Calculated properties

Formula; Symmetry; System; Theory; Remark; Surface energy γ [J m-2]; experiment
Sr2CdO3(10-10) surface; P-3m1, #164; film thickness 12.3 Å; r2SCAN+rVV10; -; 1.6; -
Na2Ba2B10O17(OH)2(10-1) surface; C2, #5; top layer OH (out of BOH), then O, BaBO2, B, B (out of BOH) and BO2; r2SCAN; -; 0.8; -
AuGaSe2; Pna21; (010) surface, 8.5 Å film; PBEsol; -; 0.2; -
CaSmAlTiO6(112) surface; Pc, #7; -; r2SCAN; -; 1.5; -
CaNi2Si(0001) surface; P6_3/mmc, #194; top layer a half-occupied layer of Ca, then Ni; r2SCAN; -; 1.2; -
ScTe; P63/mmc; (20-21) surface; r2SCAN; -; 0.6; -
rhombohedral Sb2Te3; R-3m; (01-18) surface, ending in Te over Sb; r2SCAN+rVV10; -; 0.3; -
Sr7ZnAl12O24Se2(02-21) surface; R3m, #160; -; r2SCAN; may be polar; 1.3; -
TiGaGe(111) surface; Cmcm, #63; -; r2SCAN; -; 1.4; -
ThS2(0001) surface; P-3m1, #164; -; r2SCAN+rVV10; -; 0.1; -
NaLiSnTe2(100) surface; Pnma, #62; -; r2SCAN+rVV10; -; 0.3; -
tetragonal TlS; I4/mcm; (110) surface, ending in half a plane of Tl over S; r2SCAN+rVV10; -; 0.3; -
Sr2Pd2Ag(100) surface; P4/mbm, #127; film thickness 18.5 Å; HSE06; doubtful: it includes the strain energy of another functional's geometry; 0.7; -
Rb2ZnH4(001) surface; Pnma, #62; top layer Rb, then 2 H; r2SCAN; -; 0.2; -
Mg2Re2Te5; R-3; (01-12) surface; r2SCAN; -; 0.1; -
MnTe; F-43m; (100) surface; r2SCAN+rVV10; -; 0.5; -
Os4HgSb12(301) surface; Im-3, #204; -; r2SCAN; -; 0.8; -
Ge-III(001) surface; -; top layer Ge, then Ge; r2SCAN; -; 1.1; Ge (Fd-3m): surface energy = 1.06 J/m² ({111} implied)
β-Ta(001) surface; P4_2/mnm, #136; top layer a half-occupied layer of Ta, then 11 Ta; r2SCAN; -; 2.8; Ta (Im-3m): mean surface energy = 2.5 J/m² (solid at melting point)
TiTa8; I4/mmm; (100) surface, 9.8 Å film; HSEsol; doubtful: it includes the strain energy of another functional's geometry; 2.7; -
Zn3Sn2O7(100) surface; Cmc2_1, #36; top layer ZnO, then O; r2SCAN; -; 1.2; -
BaCaAs2(0001) surface; P-6m2, #187; top layer a half-occupied layer of Ba, then As; r2SCAN+rVV10; The ionisation energy lies outside the usual range, so it may be wrong; 0.9; -
pyrochlore Dy2V2O7(110) surface; -; -; r2SCAN; -; 1.2; -
MnMoO4(1-10) surface; P-1, #2; -; r2SCAN+U; -; 0.4; -
Na2SbOF5(110) surface; Pmn2_1, #31; -; r2SCAN+rVV10; -; 0.4; -
B2 YAl(211) surface; -; -; r2SCAN; -; 1.3; -
TiMoTc(111) surface; Cmcm, #63; -; r2SCAN+rVV10; -; 3.5; -
Li2CaGeO4(100) surface; I-42m, #121; top layer 2 O, then Li2CaGe; r2SCAN; -; 1.1; -
CaAl2O4(101) surface; P2_1/m, #11; -; r2SCAN; -; 1.2; -
Zr5Sn3N(11-20) surface; P6_3/mcm, #193; -; r2SCAN; -; 1.5; -
Al5C3N(10-12) surface; P6_3/mmc, #194; top layer a half-occupied layer of Al, then Al, a half-occupied layer of N, C, a half-occupied layer of Al and Al; r2SCAN; -; 2.2; -
Ba6Sr8Ni(11-20) surface; R-3, #148; film thickness 11.3 Å; PBEsol; -; 0.4; -